Q: What does DFT-r2SCAN give for Ba2Mg3In4Ga (space group P-4m2)?
A: The states at the Fermi level is 0.37 per eV per atom.

Q: What does DFT-r2SCAN give for Ni4Ga3Si (space group R3, no. 146)?
A: The states at the Fermi level is 0.24 per eV per atom.

Q: What does DFT-r2SCAN give for HfGaAl (space group Imma, no. 74)?
A: The states at the Fermi level is 0.21 per eV per atom.

Q: What does DFT-r2SCAN give for CaPt4Al6 (space group P-6m2, no. 187)?
A: The states at the Fermi level is 0.41 per eV per atom.